First-principles data

DFT (PBEsol) gives rhombohedral Hf2Al2NbN5 [R-3m] a lowest optical phonon frequency at Γ (imaginary shown as negative) of 92.10 1/cm.

DFT (r2SCAN) predicts that LiSc3Pu3S8 [R-3m] has a m_n* parallel to the (001) plane of 2.7 m0 and an effective mass of electrons along the crystallographic c axis of 6.2 m0.

DFT (r2SCAN) predicts that tetragonal Ti3Cu2Au [P4mm] has a heat of formation of -0.2 eV per atom.

DFT (r2SCAN) predicts that tetragonal K2BaYF8 [I-4m2] has a number of electrons in occupied 2p states per F atom of 5.6 and a DOS-weighted average of E − E_F over occupied F 2p states of -1.10 eV.

r2SCAN+rVV10 and r2SCAN gives trigonal Sn2TeS6 [P-31m] a Fröhlich α (electrons) of 1.21, a stabilisation energy of the electron polaron of 39 meV, a polaronic electron mass of 0.71 m0, a hole Fröhlich parameter α_h of 1.96, an E_b (hole polaron) of 65 meV and a m_pol (holes) of 2.2 m0.

r2SCAN+rVV10 predicts that Rb2Er2TeS6 [C2/m] has a DOS effective mass m_d* of the conduction band of 9.9 m0, an effective density of states at the conduction band edge at 300 K of 7.8e+20 cm^-3, a CB1–CB2 separation of 0.00 eV, a hole effective mass m_h* of 1.5 m0, a m*_DOS,h of 4.9 m0 and a valence band effective density of states N_v at 300 K of 2.7e+20 cm^-3.

r2SCAN+rVV10 gives orthorhombic TlCuPaSe3 [Cmcm] an E above hull of 0.0 meV per atom, an atomisation energy per atom of 4.62 eV per atom, a density of 7.75 g/cm³ and a SOC-corrected formation energy of -1.019 eV per atom.

DFT (r2SCAN) gives β-K2SO4-type Tl2SeO4 a hole Fröhlich parameter α_h of 7.80 and an effective LO phonon energy ħω_LO of 23 meV.